First-principles data

Q: What does r²SCAN give for SrPdCuSb2 (space group P4/nmm, No. 129)?
A: The R at λ = 450 nm is 38 %, the R at λ = 550 nm is 25 %, the R at λ = 633 nm is 32 % and the R at λ = 650 nm is 36 %.

Q: What does r²SCAN give for Ru5Pt (space group P-62m, No. 189)?
A: The R at λ = 450 nm is 71 %, the R at λ = 550 nm is 71 %, the R at λ = 633 nm is 72 % and the R at λ = 650 nm is 72 %.

Task: estimate the r²SCAN result for La4AgAu3 (space group Pm, No. 6).
Answer: R at λ = 450 nm 45 %, R at λ = 550 nm 58 %, R at λ = 633 nm 62 % and R at λ = 650 nm 62 %

Task: estimate the r²SCAN result for BaIrIn5 (space group P4/mmm, No. 123).
Answer: R at λ = 450 nm 53 %, R at λ = 550 nm 63 %, R at λ = 633 nm 67 % and R at λ = 650 nm 67 %

Task: estimate the r²SCAN result for Sr2InSn5 (space group Immm, No. 71).
Answer: R at λ = 450 nm 73 %, R at λ = 550 nm 79 %, R at λ = 633 nm 81 % and R at λ = 650 nm 81 %

Q: What does r²SCAN give for Zr3AgO (space group Cmcm, No. 63)?
A: The R at λ = 450 nm is 53 %, the R at λ = 550 nm is 58 %, the R at λ = 633 nm is 58 % and the R at λ = 650 nm is 58 %.

Task: estimate the r²SCAN result for Sc4BCl6 (space group Pbam, No. 55).
Answer: R at λ = 450 nm 12 %, R at λ = 550 nm 21 %, R at λ = 633 nm 29 % and R at λ = 650 nm 28 %

Q: What does r²SCAN give for TaMnRu2 (space group P4/mmm)?
A: The R at λ = 450 nm is 61 %, the R at λ = 550 nm is 56 %, the R at λ = 633 nm is 53 % and the R at λ = 650 nm is 53 %.

Q: What does r²SCAN give for Ba3Au3Zn2 (space group Cmcm)?
A: The R at λ = 450 nm is 53 %, the R at λ = 550 nm is 60 %, the R at λ = 633 nm is 62 % and the R at λ = 650 nm is 62 %.

Task: estimate the r²SCAN result for La2RhSn6 (space group Amm2).
Answer: R at λ = 450 nm 48 %, R at λ = 550 nm 51 %, R at λ = 633 nm 54 % and R at λ = 650 nm 53 %

Q: What does r²SCAN give for Au3In2Sn2 (space group C2/m, No. 12)?
A: The R at λ = 450 nm is 74 %, the R at λ = 550 nm is 76 %, the R at λ = 633 nm is 77 % and the R at λ = 650 nm is 77 %.

Q: What does r²SCAN give for LaMgPd2 (space group Pmmn)?
A: The R at λ = 450 nm is 43 %, the R at λ = 550 nm is 47 %, the R at λ = 633 nm is 60 % and the R at λ = 650 nm is 61 %.